Simulation summary

## glassy LaAlO₃, P_Al defect, mean over sites
HSE06 hybrid DFT results
remark: this method missed its lab check; a learned potential made the glass; only 2 of 6 sites gave a value
Et − EV, vertical transition +1 → +2: 1.04 eV
vertical CTL (+1 → +2) depth from the CBM: 4.22 eV
Et − EV, vertical transition +1 → 0: 4.91 eV
vertical CTL (+1 → 0) depth from the CBM: 0.35 eV

## glassy Al₂MgO₄, V_O defect, mean over sites
HSE06 hybrid DFT results
remark: this method missed its lab check; a learned potential made the glass; only 1 of 6 sites gave a value
Et − EV, vertical transition 0 → -1: 5.93 eV
vertical CTL (0 → -1) depth from the CBM: -0.86 eV

## glassy Nb₂O₅, W_Nb defect, mean over sites
HSE06 hybrid DFT results
remark: this method missed its lab check; a learned potential made the glass
Et − EV, vertical transition 0 → +1: 2.92 eV
vertical CTL (0 → +1) depth from the CBM: 1.41 eV

## glassy Si₃N₄, H_N defect, mean over sites
HSE06 hybrid DFT results
remark: this method missed its lab check in oxides; a learned potential made the glass; only 1 of 6 sites gave a value
Et − EV, vertical transition 0 → +1: -0.25 eV
vertical CTL (0 → +1) depth from the CBM: 4.39 eV
Et − EV, vertical transition 0 → -1: 4.60 eV
vertical CTL (0 → -1) depth from the CBM: -0.12 eV